Calculated properties

YZnSn2 (space group P4/nmm, No. 129); r²SCAN; negative of the reaction energy for N2 uptake 3.89 eV per molecule; first-step N2 uptake by mass 3.2 %